First-principles data

* TiTaW2 (space group P4mm): PBEsol unit-cell volume 64.60 Å³, number of formula units Z 1, volume per atom 16.15 Å³